Calculated properties

Q: What does r²SCAN+rVV10 give for Cd1 Ge1 K2 O4 in Pca2<sub>1</sub>?
A: The unit cell volume (64 atoms) is 1045 Å³.